Simulation summary

Task: estimate the GW (G0W0 from r²SCAN) result for PbSbO2Cl in Cmcm.
Answer: computed direct gap Eg^dir 3.38 eV, renormalisation factor Z at the valence-band maximum 0.78, quasiparticle renormalization factor Z at the CBM 0.83, computed band gap with SOC 3.22 eV and computed Eg^dir (with SOC) 3.22 eV

Q: What does r²SCAN+U give for CaFe2(HPO4)(PO4)2 in P21/c?
A: The hole effective mass mh* at 6° to the [10−1] axis is 3.2 m_e and the hole effective mass mh* at 20° to the [101] axis is 12 m_e.

Q: What does r2SCAN give for the (100) surface of BBeOsY in Pna2_1?
A: The surface energy is 2.3 J m⁻².

Q: What does r2SCAN give for GeSc4Te3 in Cmmm?
A: The s11(0 K) is 11.0 1/TPa, the s22(0 K) is 7.49 1/TPa, the s33(0 K) is 10.6 1/TPa, the s12(0 K) is -1.28 1/TPa, the s13(0 K) is -4.81 1/TPa and the s23(0 K) is -1.04 1/TPa.